r2SCAN with HSE06 band edges predicts that a Mg-on-Cu substitution (Mg<sub>Cu</sub>) in stannite-type CdCu<sub>2</sub>Se<sub>4</sub>Sn (Δμ at the growth limit of lowest defect ΔH<sub>f</sub>) (remark: further charges may be stable) has a defect formation energy of the +1 charge state for E<sub>F</sub> at the valence band edge of -0.15 eV and a defect formation energy of the 0 charge state for E<sub>F</sub> at the valence band edge of 0.45 eV.